Computed values

formula	symmetry	theory	result
ScLiSi2O6	C2/c, No. 15	r²SCAN+rVV10	unit cell volume 436.8 Å³; number of atoms in the cell 40
PdV2	P4/nmm, No. 129	DFT-r2SCAN	unit cell volume 83.46 Å³; number of formula units Z 2
ZnMg5O6	P-4m2, No. 115	PBE+D3(BJ)	unit cell volume 174.9 Å³; number of atoms in the cell 12
Ge2Si2IBr	P2/m	rev-vdW-DF2	unit cell volume 327.2 Å³; number of atoms in the cell 12
Ni2TaTe3	P2_1/m, No. 11	r²SCAN+rVV10	unit cell volume (12 atoms) 273.4 Å³; volume per atom 22.78 Å³
Mo2W2ScHf	Imm2, No. 44	PET-MAD-S 1.6 (machine-learned potential)	unit cell volume (12 atoms) 218.4 Å³; volume per atom 18.20 Å³
InZnPtRh	Pmmm, No. 47	DFT-r2SCAN	unit cell volume (Z = 1) 61.68 Å³
Ba2ZrTiO6	Fm-3m	DFT-PBE	unit cell volume (40 atoms) 567.9 Å³
CaBaAs2	P-6m2, No. 187	DFT-PBEsol	unit cell volume 121.7 Å³; number of formula units Z 1
Zr2Sm2O5S2	I4/mmm, No. 139	DFT-r2SCAN	unit cell volume 376.9 Å³; number of formula units Z 2
InS (indium monosulfide)	P-6m2, No. 187	PBE+D3(BJ)	unit cell volume 209.4 Å³; number of formula units Z 4
C11H14N2O4	P21	r²SCAN+rVV10	unit cell volume (62 atoms) 530.7 Å³
LaNi2O3(NO2)	P21	r²SCAN+U	unit cell volume (36 atoms) 424.4 Å³
Cu2KCsO2	Amm2, No. 38	r²SCAN+rVV10	unit cell volume 280.3 Å³; number of formula units Z 2
Al7P5Se3	P3m1, No. 156	r²SCAN+rVV10	unit cell volume 326.7 Å³; number of atoms in the cell 15
Ca4NBiTe	Cmcm, No. 63	DFT (LDA)	unit cell volume (28 atoms) 700.0 Å³; volume per atom 25.00 Å³
NaSiB6	Imma, No. 74	r²SCAN+rVV10	unit cell volume 602.2 Å³; number of atoms in the cell 64
ScBr2I	C2/m, No. 12	r²SCAN+rVV10	unit cell volume 240.8 Å³; number of formula units Z 2
S7O6F30	R-3, No. 148	r²SCAN+rVV10	unit cell volume (hexagonal axes) 1424 Å³; number of formula units Z 3
Hf3Si3N8	C2, No. 5	MACE-MPA-0 (machine-learned potential)	unit cell volume (Z = 2) 330.5 Å³; volume per atom 11.80 Å³
Sn4Au5AgSb4	P-1, No. 2	PET-MAD-S 1.6 (machine-learned potential)	unit cell volume 343.2 Å³; number of atoms in the cell 14
Pt2Nb3W3	P-4m2, No. 115	PET-OMAD-S (machine-learned potential)	unit cell volume (8 atoms) 129.0 Å³
Ba2SnTe3	P-3m1	MACE-MPA-0 (machine-learned potential)	unit cell volume 243.0 Å³; number of atoms in the cell 6
SnPt8	I4/mmm, No. 139	SOGGA	unit cell volume (18 atoms) 274.6 Å³
wurtzite AlP	P63mc	DFT-PBE	unit cell volume (4 atoms) 83.73 Å³
VAgCl6	P4_2/m, No. 84	r²SCAN+rVV10	unit cell volume (16 atoms) 368.5 Å³
Pt	Fm-3m	DFT-PBEsol	unit cell volume (4 atoms) 60.09 Å³; volume per atom 15.02 Å³
Ni2CoSi6	I4/mmm, No. 139	DFT-PBEsol	unit cell volume 230.9 Å³; number of atoms in the cell 18
LiMgSn4	I4/mcm	DFT-r2SCAN	unit cell volume 582.7 Å³; number of formula units Z 4
WSI4	P-1, No. 2	r²SCAN+D3(BJ)	unit cell volume 416.3 Å³; number of formula units Z 2
PtCs2C2	P-3m1, No. 164	DFT-r2SCAN	unit cell volume (5 atoms) 146.2 Å³
RhAsS	P2_13, No. 198	PET-OMAD-S+D3(BJ) (machine-learned potential)	unit cell volume 185.8 Å³; number of atoms in the cell 12